r2SCAN gives trigonal Hf2CuZn6 (P-3m1) a shortest Cu–Zn bond length of 2.44 Å and a shortest Hf–Zn bond length of 2.90 Å.
r2SCAN gives tetragonal ZrFeNiSi2 (I-4m2) a shortest Fe–Si bond length of 2.26 Å, a shortest Ni–Si bond length of 2.26 Å and a shortest Zr–Si bond length of 2.91 Å.
r2SCAN+rVV10 predicts that triclinic C26H20N4O18Tb2 (P-1) has a shortest H–O bond length of 0.98 Å, a shortest H–C bond length of 1.08 Å, a shortest C–O bond length of 1.25 Å, a shortest N–O bond length of 1.31 Å, a dNN(C–C) of 1.38 Å and a shortest Tb–O bond length of 2.29 Å.
r2SCAN+rVV10 gives monoclinic RbCaVS4 (P2_1/m) a shortest V–S bond length of 2.12 Å, a shortest Ca–S bond length of 2.84 Å and a shortest Rb–S bond length of 3.29 Å.
r2SCAN predicts that orthorhombic Pd6Au5Sn (Immm) has a shortest Pd–Sn bond length of 2.71 Å and a shortest Pd–Au bond length of 2.76 Å.
r2SCAN gives orthorhombic LaPdZnAl2 (Imm2) a shortest Pd–Al bond length of 2.47 Å, a shortest Pd–Zn bond length of 2.59 Å and a shortest La–Al bond length of 3.28 Å.
r2SCAN+rVV10 predicts that orthorhombic ScInTe3 (Cmc2_1) has a shortest In–Te bond length of 2.74 Å and a shortest Sc–Te bond length of 2.90 Å.
r2SCAN+rVV10 predicts that rhombohedral ordered Cs0.5Rb0.5InI4 (R-3) has a shortest In–I bond length of 2.72 Å, a shortest Rb–I bond length of 3.64 Å and a shortest Cs–I bond length of 4.06 Å.